cubic Mg2SiS4 (Fd-3m) by PET-OMat-S (machine-learned potential) → unit cell volume 1069 Å³, number of formula units Z 8, volume per atom 19.09 Å³
tetragonal TaAgGe2 (P4/nmm) by PBEsol → unit cell volume (8 atoms) 131.0 Å³
monoclinic NaNbOCl4 (C2) by BEEF-vdW → volume of the conventional unit cell 357.1 Å³, number of atoms in the cell 14
rhombohedral InAl3N3As (R3m) by PBEsol → unit-cell volume (hexagonal axes, Z = 3) 339.9 Å³
Mo6AlGe (Pm-3) by LDA → volume of the unit cell 116.0 Å³, number of atoms in the cell 8, volume per atom 14.50 Å³
orthorhombic BaSrLa2Pt8 (Immm) by r2SCAN → unit cell volume 576.8 Å³, number of atoms in the cell 24
tetragonal Ag7CuMg16Ga8Te32 (I-42m) by HSEsol → unit cell volume 3996 Å³, number of formula units Z 2, volume per atom 31.22 Å³
tetragonal BaCaH2N2 (I4_1md) by PBEsol+D3 → volume of the unit cell (24 atoms) 337.7 Å³